1. bismuth arsenate (space group #141): r²SCAN, averaged at 300 K direction-averaged hole mass 0.95 mₑ
2. ZrMnCoNi (space group #216): r²SCAN net magnetization 1.50 Bohr magnetons per atom
3. bronze-phase titanium dioxide(1 0 0) surface, d_slab = 11.6 Å: vdW-DF-cx (remark: doubtful: a label or description may not fit the structure that was computed) surface electron affinity 4.16 eV; vs expt.: TiO2 (phase not stated): surface electron affinity 4 eV
4. YSn4As5 (space group #87): r²SCAN theoretical density 6.42 g/cm³, energy relative to competing phases 114 meV/atom, atomization energy per atom 3.46 eV per atom, electronic DOS g(EF) 0.33 per eV per atom
5. LiYS2 (space group R-3m): WC elastic stiffness c33 76.95 GPa, elastic stiffness c44 27.29 GPa, VRH Poisson's ratio 0.230, speed of sound (longitudinal, polycrystalline) 5.447 km/s, transverse wave speed cT in a polycrystalline solid 3.227 km/s, θD from the mean sound velocity 393.5 K
6. T2-phase Nb5GeB2: the RPA on formation and cohesion (on PBEsol's orbitals) RPA-calculated E_form -0.69 eV per atom
7. manganese germanium diphosphide chalcopyrite: GGA-PBE net magnetization 0.00 Bohr magnetons per atom
8. CsTh2S3 (space group #164): r²SCAN net magnetization 0.00 Bohr magnetons per atom
9. BaAlSn (space group #187): PBEsol with the coupling to phonons Sommerfeld coefficient 7.61 mJ/(mol K²)
10. löllingite (iron diarsenide), uniaxial [100] strain of -1.5%: GGA-PBEsol lowest optical-branch frequency at the BZ center (negative for an imaginary mode) 131.6 cm-1, average lattice thermal conductivity at room temperature 39.99 W/mK, isotopically pure lattice thermal conductivity κ_pure at room temperature, averaged over x, y and z 40.22 W/mK
11. zinc metastannate (space group #12): PBE+D3 V/N 13.2 A^3/atom
12. ordered YSc0.5In0.5N2 (space group #166), (1,1) superlattice: GGA-PBE effective mass of electrons 0.39 mₑ
13. GaSbSTe2 (space group R3m): PET-OMat-S+D3(BJ) (machine-learned potential) (remark: doubtful: the cell is unstable against strain in DFT) elastic stiffness c11 47.93 GPa, elastic stiffness c12 64.71 GPa, elastic stiffness c13 30.64 GPa, elastic stiffness c33 43.22 GPa, elastic stiffness c44 -23.66 GPa
14. HfNiSi (space group #62): r²SCAN formation energy from the elements -0.91 eV per atom
15. KPt2S3 (space group #166): r²SCAN, of the electrons alone, at long wavelengths birefringence magnitude 1.154
16. Ac5BiS4 (space group #87): r²SCAN+rVV10 formation energy from the elements -2.05 eV per atom